Calculated properties

With HSE06+D3, we obtain for rhombohedral HgCd₄Se₅ (#160) a net moment of 0.00 μB per formula unit.
With r²SCAN, we obtain for rhombohedral Fe₆Be₆Al (#166) a net magnetic moment per formula unit of 14.84 μB.
Calculations on rhombohedral ZnPtCrO₃ (#160) with r²SCAN+U (remark: the magnetic order is undecided) yield a magnetic moment per formula unit of 1.49 μB.
Calculations on Cs3Pd6S8 (Amm2) with r²SCAN yield a net moment per formula unit of 1.00 μB.
With PBEsol, we obtain for orthorhombic MoIrCo₂ (#40) (remark: another spin order may be lower) a net magnetic moment of 0.77 μB per formula unit.
With r²SCAN+U, we obtain for trigonal Li₃FeF₆ (#163) a magnetic moment per formula unit of 0.00 μB.
Calculations on orthorhombic Fe₂NiPt (#47) with r²SCAN yield a magnetic moment of 7.11 μB/formula unit.
With r²SCAN, we obtain for inverse perovskite Sm₃SnN (remark: 4f moments left out) a magnetic moment per formula unit of 0.00 μB.
With r²SCAN, we obtain for monoclinic Y₂MoMnSi₂C (#8) a magnetic moment of 0.00 μB per formula unit.
With r²SCAN, we obtain for orthorhombic Mg₂NiO₃ (#71) a magnetic moment of 0.00 μB per formula unit.
Calculations on monoclinic GdCd₄O(BO₃)₃ (#8) with PBE yield a net magnetic moment of 0.00 μB per formula unit.
With PBE, we obtain for cubic Mg₄RhNi₆P₆ (#229) a total magnetic moment per formula unit of 0.00 μB.